Calculated properties

When Sb (0001) on anti-anatase-structured Mo2N (001) is calculated with r2SCAN+rVV10, the interfacial work of separation is 1.41 J/m2, the equilibrium wetting angle θeq is 0 deg and the interface distance d_int is 2.35 Å.